r2SCAN+rVV10 with HSE06 band edges predicts that Cmc21 MoP2(021) on C2/c ZnSiO3(110) (remark: this method failed a lab check: a barrier's change between two metals on one substrate) has a Schottky barrier to the conduction band of 2.58 eV and a Schottky barrier to the valence band of 2.97 eV.
r2SCAN+rVV10 with HSE06 band edges predicts that IrGe4(0001) on top of HfS2(0001) (remark: this method failed a lab check: a barrier's change between two metals on one substrate) has a Schottky barrier to the conduction band of 0.22 eV and a Schottky barrier to the valence band of 1.62 eV.
r2SCAN with HSE06 band edges gives InAs(100) contacted by TaNi3 (remark: this method failed its lab check) a Schottky barrier to the conduction band of -0.38 eV and a Schottky barrier to the valence band of 0.63 eV.
r2SCAN+rVV10 with HSE06 band edges predicts that Co2FeAl(100) on top of LaSF(001) (remark: this method failed a lab check: a barrier's change between two metals on one substrate) has a Schottky barrier to the conduction band of -0.0841 eV and a Schottky barrier to the valence band of 2.44 eV.
r2SCAN with HSE06 band edges gives Ga2AsP(110) contacted by Ti2AlC (remark: this method failed a lab check: a barrier's change between two contacts on one III–V crystal; this method failed a lab check: a barrier's change between two nitrides or other such compounds on Si or Ge) a Schottky barrier to the conduction band of 0.80 eV and a Schottky barrier to the valence band of 1.01 eV.
r2SCAN+rVV10 with HSE06 band edges gives TiAl(001) on top of ErNiSb(100) (remark: this method failed a lab check: a barrier's change between two metals on one substrate; 4f levels left out) a Schottky barrier to the conduction band of 0.218 eV and a Schottky barrier to the valence band of 0.179 eV.
r2SCAN with HSE06 band edges predicts that NiGe on Ge(001) has a Schottky barrier to the conduction band of 0.623 eV and a Schottky barrier to the valence band of 0.0299 eV. When NiGe on Ge is measured, the Schottky barrier for electrons is 0.56 eV (n-type Ge, low-temperature diode measurements, Arrhenius thermionic emission) and the Schottky barrier for holes is 0.1 eV (film, 298 K, no sulfur segregation, approximate, I-V thermionic emission).
r2SCAN+rVV10 with HSE06 band edges gives Mo2N(001) on top of Si(100) (remark: this method failed a lab check: a barrier's change between two metals on one substrate) a Schottky barrier to the conduction band of 0.654 eV and a Schottky barrier to the valence band of 0.462 eV.
r2SCAN with HSE06 band edges predicts that α-FeSi2 on Si(110), with segregated Be (remark: this method failed its lab check) has a Schottky barrier to the conduction band of 0.48 eV and a Schottky barrier to the valence band of 0.64 eV.
r2SCAN with HSE06 band edges predicts that Si(100) contacted by NiSi, with interfacial Ag (remark: this method failed its lab check) has a Schottky barrier to the conduction band of 0.55 eV and a Schottky barrier to the valence band of 0.57 eV.
r2SCAN with HSE06 band edges predicts that Si(111) contacted by Er3Si5, with interfacial Zr (remark: this method failed its lab check; 4f levels left out) has a Schottky barrier to the conduction band of 0.13 eV and a Schottky barrier to the valence band of 0.99 eV.
r2SCAN with HSE06 band edges predicts that Ga2AsP(001) contacted by TaIr3 (remark: this method failed its lab check) has a Schottky barrier to the conduction band of 0.69 eV and a Schottky barrier to the valence band of 1.12 eV.
r2SCAN with HSE06 band edges predicts that Si(110) contacted by Ni2Si, with interfacial Ba (remark: this method failed its lab check) has a Schottky barrier to the conduction band of 0.35 eV and a Schottky barrier to the valence band of 0.76 eV.
r2SCAN+rVV10 with HSE06 band edges gives TiN(100) on top of C-type Pr2O3(100) (remark: this method failed a lab check: a barrier's change between two metals on one substrate; 4f levels left out) a Schottky barrier to the conduction band of 1.32 eV and a Schottky barrier to the valence band of 3.72 eV.
r2SCAN with HSE06 band edges gives Si(100) contacted by Y5Si3, with interfacial Pt (remark: this method failed its lab check) a Schottky barrier to the conduction band of 0.18 eV and a Schottky barrier to the valence band of 0.94 eV.
r2SCAN+rVV10 with HSE06 band edges gives monolayer TiS3 on AuAl2(111) (remark: the sheet didn't stay whole; this method failed a lab check: a barrier's change between two contacts, against spectra) a Schottky barrier to the conduction band of 0.0787 eV and a Schottky barrier to the valence band of 1.04 eV.
r2SCAN with HSE06 band edges predicts that Be on AlGaN2(000-1) (remark: this method failed its lab check) has a Schottky barrier to the conduction band of 1.90 eV and a Schottky barrier to the valence band of 2.28 eV.
r2SCAN with HSE06 band edges gives Mo on CdTe(110) (remark: this method failed a lab check: a barrier's change between two contacts on one III–V crystal; this method failed a lab check: a barrier's change between two nitrides or other such compounds on Si or Ge) a Schottky barrier to the conduction band of -0.01 eV and a Schottky barrier to the valence band of 1.25 eV. In the lab, Mo on CdTe shows a Schottky barrier for holes of 0.51 eV (film, back contact of CdTe solar cell, highest value found, J-V-T).
r2SCAN with HSE06 band edges gives GaN(10-10) contacted by V3Ge (remark: this method failed its lab check) a Schottky barrier to the conduction band of 0.62 eV and a Schottky barrier to the valence band of 2.53 eV.
r2SCAN+rVV10 with HSE06 band edges predicts that Fm-3m NdS(100) on Ibam SiS2(010) (remark: this method failed a lab check: a barrier's change between two metals on one substrate; 4f levels left out) has a Schottky barrier to the conduction band of 0.360 eV and a Schottky barrier to the valence band of 3.52 eV.
r2SCAN+rVV10 with HSE06 band edges predicts that a W(110)/PbWO4(101) stack has a Schottky barrier to the conduction band of 1.73 eV.
r2SCAN with HSE06 band edges gives 3C-SiC(110) contacted by ScCu2Ga (remark: this method failed its lab check) a Schottky barrier to the conduction band of 0.78 eV and a Schottky barrier to the valence band of 1.44 eV.
r2SCAN+rVV10 with HSE06 band edges predicts that SrAg5(0001) on top of La4Ti3O12(0001) (remark: this method failed a lab check: a barrier's change between two metals on one substrate) has a Schottky barrier to the conduction band of 0.39 eV and a Schottky barrier to the valence band of 4.10 eV.
r2SCAN with HSE06 band edges predicts that β-Ga2O3(100) contacted by RhPb2 (remark: this method failed its lab check) has a Schottky barrier to the conduction band of 0.34 eV and a Schottky barrier to the valence band of 3.84 eV.
r2SCAN+rVV10 with HSE06 band edges predicts that ZrTe(10-11) on top of Ta3N5(001) (remark: this method failed a lab check: a barrier's change between two metals on one substrate) has a Schottky barrier to the conduction band of 0.0801 eV and a Schottky barrier to the valence band of 2.16 eV.
r2SCAN+rVV10 with HSE06 band edges gives an Os(0001)/corundum-type Al2O3(01−12) stack a Schottky barrier to the conduction band of 4.33 eV.
r2SCAN with HSE06 band edges predicts that InP(100) contacted by Y (remark: this method failed a lab check: a barrier's change between two contacts on one III–V crystal; this method failed a lab check: a barrier's change between two nitrides or other such compounds on Si or Ge) has a Schottky barrier to the conduction band of -0.0648 eV and a Schottky barrier to the valence band of 1.40 eV.
r2SCAN+rVV10 with HSE06 band edges gives RhSi(110) on top of cubic CdS(110) (remark: this method failed a lab check: a barrier's change between two metals on one substrate) a Schottky barrier to the conduction band of 0.12 eV and a Schottky barrier to the valence band of 1.99 eV.
r2SCAN with HSE06 band edges gives α-Ga2O3(0001) contacted by Ti3SiC2 (remark: this method failed its lab check) a Schottky barrier to the conduction band of -0.42 eV and a Schottky barrier to the valence band of 5.05 eV.
r2SCAN+rVV10 with HSE06 band edges predicts that Sc(0001) on ThO2(111) (fluorite structure) has a Schottky barrier to the conduction band of 1.29 eV.
r2SCAN with HSE06 band edges predicts that HfPd3 on ZnS(110) (remark: this method failed its lab check) has a Schottky barrier to the conduction band of 1.53 eV and a Schottky barrier to the valence band of 1.83 eV.
r2SCAN with HSE06 band edges predicts that AlGaN2(0001) contacted by Y5Si3 (remark: this method failed its lab check) has a Schottky barrier to the conduction band of 0.61 eV and a Schottky barrier to the valence band of 3.57 eV.